First-principles data

Formula & Space group & Method & Result \\
\hline
Ba$_{2}$CrWO$_{6}$ & I4/mmm, #139 & r2SCAN+U & mean Ba on-site force constant 99 N/m; mean Cr on-site force constant 192 N/m; mean W on-site force constant 593 N/m; mean O on-site force constant 186 N/m \\
CuAsTe & Pnma & r²SCAN & mean Cu on-site force constant 85 N/m; mean As on-site force constant 122 N/m; mean Te on-site force constant 130 N/m \\
tetradymite (Bi2Te2S) & R-3m & r2SCAN+rVV10 & mean Bi on-site force constant 84 N/m; mean Te on-site force constant 82 N/m; mean S on-site force constant 52 N/m \\
Ba2MgSb2 & Ibam & r2SCAN+rVV10 & mean Ba on-site force constant 50 N/m; mean Mg on-site force constant 77 N/m; mean Sb on-site force constant 71 N/m \\
Gd$_{3}$ScO$_{6}$ & R$\bar{3}$, #148 & r²SCAN & mean Gd on-site force constant 246 N/m; mean Sc on-site force constant 240 N/m; mean O on-site force constant 159 N/m \\
Mg3B7O13F & R3c & r²SCAN & mean Mg on-site force constant 151 N/m; mean B on-site force constant 566 N/m; mean O on-site force constant 437 N/m; mean F on-site force constant 78 N/m \\
Ca$_{3}$Ta$_{2}$O$_{8}$ & Cmce, #64 & r²SCAN & mean Ca on-site force constant 142 N/m; mean Ta on-site force constant 793 N/m; mean O on-site force constant 229 N/m \\
1T''-NbTe$_{2}$ & - & r2SCAN+rVV10 & mean Nb on-site force constant 180 N/m; mean Te on-site force constant 129 N/m \\
Sr$_{3}$PbF$_{8}$ & I4/mmm, #139 & r²SCAN & mean Sr on-site force constant 128 N/m; mean Pb on-site force constant 108 N/m; mean F on-site force constant 67 N/m \\
LaPd$_{2}$Si$_{2}$ & I4/mmm, #139 & r²SCAN & mean La on-site force constant 112 N/m; mean Pd on-site force constant 87 N/m; mean Si on-site force constant 125 N/m \\
Sn$_{5}$Se$_{7}$ & C2/m, #12 & r2SCAN+rVV10 & mean Sn on-site force constant 87 N/m; mean Se on-site force constant 77 N/m \\